Calculated properties

HSE06 gives Sr3Ca3As4P2 in P-62m an energy of mixing ΔE_mix (reference states: Ca3As2P and Sr3As2P, both in space group P-62m) of 10.58 meV atom⁻¹.